Calculated properties

| Compound | Space group | Theory | Net magnetic moment [μB/atom] |
|---|---|---|---|
| NiPd14Pt | Amm2 | r2SCAN | 0.45 |
| GeSb3O6 | P21 | r²SCAN+rVV10 | 0.00 |
| VTiO4 | P1 | r²SCAN+U | 0.17 |
| CrSrP2O7 | P21/c | r²SCAN+U | 0.00 |